Na4H3F in Pm-3m by r²SCAN+D3(BJ) -> volume of the conventional unit cell (Z = 1) 103.1 Å³
monoclinic YNiO3 by HSE06 -> volume of the unit cell (Z = 4) 210.4 Å³